Calculated properties

| Crystal | Space group | Functional | Result |
|---|---|---|---|
| nickel vanadium oxide NiVO4 | Imma, orthorhombic | r²SCAN+U | largest sphere-integrated spin magnetic moment 0.99 Bohr magnetons; ΔE (lowest non-altermagnetic order minus lowest altermagnetic order) -2.5 meV per magnetic atom |
| CsCaCuF6 | Imma | r2SCAN meta-GGA | largest sphere-integrated spin magnetic moment 1.16 Bohr magnetons; mean spin-splitting energy over the uppermost 1 eV of the occupied bands 0.020 eV; average spin splitting within 1 eV above the conduction band minimum 0.012 eV; ΔE (lowest non-altermagnetic order minus lowest altermagnetic order) 3.3 meV per magnetic atom |